## Sc₄C₂SbHF (P6₃mc)
DFT (r2SCAN) results
net magnetic moment: 0.00 μB/formula unit

## LuLaO₂ (R3̄m)
DFT (r2SCAN) results
net magnetic moment: 0.00 μB/formula unit

## HfFe4Zn2Ge (P4/mmm)
DFT (PBEsol) results
remark: doubtful: it relaxed to a cell whose proportions differ from the given one's by over 8%; another spin order may be lower
net magnetic moment: 3.33 μB/formula unit

## FeZn6Ga6 (C2/m)
PBEsol+SOC results
remark: another spin order may be lower
net magnetic moment: 0.8 μB/formula unit

## HFeO₂ (C2/c)
DFT (PBEsol) results
net magnetic moment: 0.00 μB/formula unit

## post-perovskite NaZnF3 (Cmcm)
hybrid DFT (HSE06) results
net magnetic moment: 0.00 μB/formula unit

## ReMoS₃Se (P3m1)
PBE+D3(BJ) results
net magnetic moment: 0.19 μB/formula unit

## PuSO₇Te (P2₁/c)
r2SCAN+rVV10 results
net magnetic moment: 4.0 μB/formula unit